DFT results

formula & space group & method & result \\
\hline
Li10Mg3Zn7N10 & Pmn2_1 & r²SCAN & unit-cell volume 586.8 Å³; number of atoms in the cell 60 \\
Pt5LiAg2 & I4/mmm & GGA-PBEsol & unit-cell volume 238.2 Å³; number of formula units Z 2 \\
Ru3OsTe4Se4 & C2/m & GGA-PBEsol & unit-cell volume (24 atoms) 492.5 Å³ \\
Ir3NiCu2 & P4mm & SevenNet-l3i5 (machine-learned potential) & unit-cell volume 79.71 Å³; number of atoms in the cell 6; volume per atom 13.28 Å³ \\
FeSi & Pm-3m & r²SCAN & unit-cell volume 20.28 Å³; number of formula units Z 1 \\
PbS2 & P2 & optB86b-vdW & unit-cell volume (9 atoms) 229.0 Å³; volume per atom 25.44 Å³ \\
NbMnB2 & Pnma & r²SCAN & unit-cell volume (16 atoms) 157.8 Å³ \\
Mo3Au & Fm-3m & MACE-MPA-0 (machine-learned potential) & unit-cell volume (16 atoms) 263.1 Å³ \\